DFT results

formula, space group, theory, remark, result
hexagonal Hg₂NCl, #194, DFT (PBEsol), -, unit cell volume (Z = 4) 416.1 Å³; volume per atom 26.01 Å³
Sc2ZrNiCu2Ga3, Imm2, SevenNet-0 (machine-learned potential), -, unit cell volume 586.7 Å³; number of formula units Z 4; volume per atom 16.30 Å³
rhombohedral CuBeSCl, #160, r2SCAN meta-GGA, -, unit-cell volume (hexagonal axes) 196.8 Å³; number of formula units Z 3
triclinic Ge₂OF₂, #2, r2SCAN+rVV10, -, volume of the unit cell 158.4 Å³; number of atoms in the cell 10
trigonal titanium niobium nitride (TiNbN), #156, RPBE, -, cell volume V 39.85 Å³; number of atoms in the cell 3; volume per atom 13.28 Å³
face-centered cubic tantalum metal, -, DFT-LDA, -, unit cell volume 70.93 Å³; number of atoms in the cell 4
gray tin (elemental tin), -, GFN1-xTB (tight binding), -, volume of the conventional unit cell (8 atoms) 275.4 Å³
cubic lithium zinc antimonide (LiZnSb), #216, r2SCAN meta-GGA, -, cell volume V (Z = 4) 255.2 Å³
tetragonal niobium nickel silicide (NbNiSi₂), #129, r2SCAN meta-GGA, -, conventional cell volume 109.7 Å³; number of atoms in the cell 8; volume per atom 13.72 Å³
monoclinic rubidium zinc iron oxide (Rb₆ZnFeO₅), #8, r2SCAN+U, -, unit cell volume 585.0 Å³; number of formula units Z 2
pyrite-type germanium oxide, -, DFT-LDA, -, unit cell volume (Z = 4) 104.1 Å³
trigonal Au-Pd-Ni-Sn compound AuPd₂NiSn₂, #156, DFT (PBEsol), -, volume of the conventional unit cell (6 atoms) 97.37 Å³
tetragonal tantalum selenide (Ta₂Se), #129, DFT-LDA, -, unit-cell volume 107.8 Å³; number of atoms in the cell 6
trigonal HfSSe, #156, PET-OMAD-S+D3(BJ) (machine-learned potential), -, unit-cell volume (3 atoms) 64.14 Å³; volume per atom 21.38 Å³
cubic potassium manganese fluoride (K₃Mn₄F₁₂), #229, r2SCAN+U, -, cell volume (Z = 2) 555.9 Å³
DyNiSb, F-43m, vdW-DF-cx, -, cell volume V 246.4 Å³; number of atoms in the cell 12; volume per atom 20.53 Å³
hexagonal ordered Na₀.₇₅Li₀.₂₅O, #187, r2SCAN meta-GGA, -, volume of the conventional unit cell 90.48 Å³; number of atoms in the cell 8
orthorhombic PbSnSSe, #25, DFT (PBEsol), doubtful, conventional cell volume 103.8 Å³; number of atoms in the cell 4
rhombohedral hafnium niobium nitride (Hf₃NbN₄), #166, PET-OMAD-S (machine-learned potential), -, "volume of the unit cell (hexagonal axes, Z = 3) 267.6 Å³; volume per atom 11.15 Å³"
cubic BaZrO3, Pm-3m, DFT (PBE), -, unit-cell volume (5 atoms) 75.59 Å³
tetragonal dinickel silicide (Ni₂Si), #139, HSE06 hybrid DFT, -, volume of the conventional unit cell 72.27 Å³; number of formula units Z 2; volume per atom 12.05 Å³
BeSe, P42/mnm, HSE06 hybrid DFT, -, volume of the unit cell (Z = 4) 142.7 Å³
orthorhombic lanthanum platinum aluminum germanide (LaPtAlGe), #63, r2SCAN meta-GGA, -, cell volume V (16 atoms) 336.9 Å³
orthorhombic Ba₃Pd₃Ga₂SiGe₆, #42, r2SCAN meta-GGA, -, cell volume V 1297 Å³; number of atoms in the cell 60
rhombohedral zirconium nitride (Zr₃N₂), #166, r2SCAN meta-GGA, -, "unit-cell volume (hexagonal axes, 15 atoms) 218.4 Å³"
rhombohedral potassium platinum lead sulfide (KPt₃PbS₂), #166, r2SCAN+rVV10, -, volume of the conventional unit cell (hexagonal axes) 485.3 Å³; number of formula units Z 3; volume per atom 23.11 Å³
PdAu4Ag4, I4/mmm, MACE-MPA-0 (machine-learned potential), -, volume of the unit cell 317.1 Å³; number of formula units Z 2
palmierite-type tribarium phosphate, -, DFT (PBE), -, "unit cell volume (hexagonal axes, 39 atoms) 592.0 Å³"
tetragonal ordered PbZr₀.₅Ti₀.₅O₃, #99, DFT (PBE), -, volume of the unit cell (10 atoms) 142.7 Å³; volume per atom 14.27 Å³
tetragonal BAlP₂, #115, MACE-MPA-0+D3(BJ) (machine-learned potential), -, conventional cell volume (4 atoms) 60.33 Å³; volume per atom 15.08 Å³
hexagonal chromium titanium aluminium carbide (TiCr₂AlC₂), #194, r2SCAN meta-GGA, -, cell volume V (12 atoms) 133.7 Å³
Cs2Rb2IrCuC4, P3m1, DFT (PBEsol), -, volume of the conventional unit cell (10 atoms) 266.8 Å³; volume per atom 26.68 Å³